First-principles data

[MACE-MPA-0 (machine-learned potential)] CuCaSi2 (P63/mmc): unit cell volume = 145.7 Å³, number of atoms in the cell = 8